Simulation summary

## PdCrO<sub>2</sub> (R-3m, rhombohedral)
HSE06 results
bulk modulus: 193 GPa

## C-type Y<sub>2</sub>O<sub>3</sub>, Ge<sub>Y</sub>–Al<sub>Y</sub>
PBE0 results
binding energy (positive if they attract) (Al_Y(+1) + Ge_Y(+1) → Al_Y–Ge_Y(+2)): 0.62 eV
binding energy (positive if they attract) (Al_Y(0) + Ge_Y(+1) → Al_Y–Ge_Y(+1)): 0.56 eV
binding energy (positive if they attract) (Al_Y(0) + Ge_Y(-1) → Al_Y–Ge_Y(-1)): 0.68 eV

## LaAg<sub>7</sub>Al<sub>5</sub> (Imm2, orthorhombic)
r²SCAN results
shear modulus: 39.3 GPa
Young's modulus: 104 GPa
Poisson ratio: 0.32
density: 7.32 g/cm³
hydrostatic bulk modulus: 96.2 GPa
universal anisotropy index: 0.51

## CsAg<sub>5</sub>Te<sub>3</sub> (P4<sub>2</sub>/mnm, tetragonal), using the r2SCAN-rVV10 relaxed structure
CAM-B3LYP results
computed band gap: 2.82 eV

## Ba2SrIn (P4mm)
r²SCAN results
remark: metallic, and in good metals electrons carry most of the heat
electronic thermal conductivity by Wiedemann Franz at 300 K: 7.2 W/(m K)
bulk over shear modulus: 1.47
longitudinal sound speed: 2.65 km/s
transverse sound speed: 1.58 km/s
mean sound speed: 1.75 km/s
Debye temperature: 142 K
minimum lattice thermal conductivity: 0.24 W/(m K)

## CaGe<sub>2</sub>P<sub>2</sub> (R-3m, rhombohedral), Sb<sub>Ge</sub> defect, substituted fraction x = 1/14
r2SCAN+rVV10 results
substitution energy: 0.92 eV

## SrPtAuIn (R3m, rhombohedral)
r²SCAN results
resistivity times mean free path along worst axis: 30.9 ×10⁻¹⁶ Ω m²

## Hf<sub>3</sub>Co<sub>2</sub>Zn (P4/mmm, tetragonal)
r²SCAN results
plasma frequency: 2.55 eV
rms Fermi velocity: 3.61 ×10⁵ m/s
resistivity times mean free path: 30.0 ×10⁻¹⁶ Ω m²
lowest plasma frequency: 0.91 eV
highest plasma frequency: 3.05 eV
resistivity times mean free path along best axis: 21.3 ×10⁻¹⁶ Ω m²